crystal & symmetry & theory & unit cell volume [Å³] & number of atoms in the cell & volume per atom [Å³] \\
\hline
inverse spinel NiAl2O4 & P4_122 & r²SCAN & 259.0 & 28 & 9.250 \\